DFT results

Cs4KCuO2Te in P4/mmm by GW (G₀W₀@r2SCAN) → calculated band gap 1.78 eV